First-principles data

AlAg2BS4 (#82), S_Al defect, in the growth that favours it most
functional: r2SCAN with HSE06 band edges
formation energy with the Fermi level at midgap: 1.68 eV

TlRb2I3 (#71), +0.75% biaxial strain in the (001) plane
functional: LDA
lowest zone-center optical phonon frequency (negative if imaginary): 22.52 cm⁻¹

BaMn2O8 (#70)
functional: r2SCAN and HSE06
electronic dielectric constant: 4.31
ε_ion: 6.99
refractive index: 2.08
linear birefringence: 0.813
reflectivity below the band gap: 0.122
optical polarizability: 18.5 Å³ per formula unit

SnLaZn (#139)
functional: PET-OMat-S (machine-learned potential)
atomic volume: 26.8 Å3/atom

TiLaF6 (#71)
functional: r2SCAN+U
saturation magnetic polarisation J_s: 0.073 T

K3Si(NO3)F6 (P63/mmc), holes
functional: r2SCAN with spin–orbit coupling
remark: The holes are so heavy that they may hop rather than move in bands, which the calculation assumes
peak τ-scaled power factor σS²/τ at 300 K: 6.4 ×10¹⁰ W/(m K² s)
peak τ-scaled power factor σS²/τ at 600 K: 7.2 ×10¹⁰ W/(m K² s)
peak τ-scaled power factor σS²/τ at 900 K: 6.1 ×10¹⁰ W/(m K² s)

CrFeCuO4 (#91)
functional: r2SCAN+U
magnetization M: 1.00 μB per atom

NdSb (P4/mmm)
functional: r2SCAN+rVV10
ΔE_f: -1.12 eV per atom
expt.: NdSb (NaCl type, Fm-3m): formation enthalpy -58.8 kcal/mol